First-principles data

We ran r2SCAN+rVV10 on AgSn2Te3 (Immm, No. 71) and found that its elastic modulus c44 is 14.4 GPa, its elastic modulus c55 is 32.1 GPa and its elastic modulus c66 is 16.6 GPa.
When C14H34N12O12S4 (P-1, No. 2) is calculated with r2SCAN+rVV10 shifted to the HSE06 gap, the refractive index n (λ → ∞) is 1.66, the electronic contribution to the dielectric constant is 2.77, the optical constant n at 589 nm is 1.69, the Δn(λ → ∞) is 0.218, the Δn at 589 nm is 0.239 and the Abbe number Vd is 37.